compound & space group & method & theoretical density [g/cm^3] & signed distance to the hull of all other phases (positive above) [meV per atom] & E$_{coh}$ [eV per atom] & DOS at the Fermi level [per eV per atom] \\
\hline
CrMn & Pm-3m & r2SCAN & 6.30 & 23 & 3.34 & 0.66 \\